compound	symmetry	method	computed band gap [eV]
Bi3BrO4	Pnna	HSE06	3.59